DFT results

Compound  Space group  Theory  Remark  Result
YSeF  P4/nmm  DFT (PBEsol)  -  unit cell volume (6 atoms) 103.0 Å³
Sr2Pd3In2  C2/m  r2SCAN meta-GGA  -  unit cell volume 334.2 Å³; number of atoms in the cell 14
CrPb2  I4/mmm  HSE06 hybrid DFT  not the ground state; doubtful: it relaxed to a cell whose proportions differ from the given one's by over 8%  conventional cell volume (6 atoms) 154.8 Å³
Cu2PdTe6  P-31m  r2SCAN+rVV10  -  volume of the unit cell (Z = 1) 213.0 Å³
NaMgSb  P4/nmm  r2SCAN+D4  -  volume of the conventional unit cell 162.3 Å³; number of formula units Z 2
Mg8SnSi3  Pm-3m  DFT (PBEsol)  -  conventional cell volume 265.7 Å³; number of formula units Z 1
La7As5P  Cmcm  r2SCAN+rVV10  -  unit cell volume (52 atoms) 1556 Å³
AlWMo  I4mm  r2SCAN meta-GGA  -  unit cell volume (6 atoms) 93.09 Å³